DFT results

We ran r2SCAN on Pd₄Cu₃In₂ (space group C2/m, no. 12) and found that its absorptive part ε_2 of the interband dielectric function averaged from 800 to 2500 nm is 20.
When MnIrSi (space group P-62m) is calculated with r2SCAN, the absorptive part ε_2 of the interband dielectric function averaged from 800 to 2500 nm is 25.
We ran r2SCAN on HfGeSi (space group Cmcm) and found that its absorptive part ε_2 of the interband dielectric function averaged from 800 to 2500 nm is 26.
We ran r2SCAN on Hf₂Rh₅AlB₂ (space group P4/mbm, no. 127) and found that its absorptive part ε_2 of the interband dielectric function averaged from 800 to 2500 nm is 22.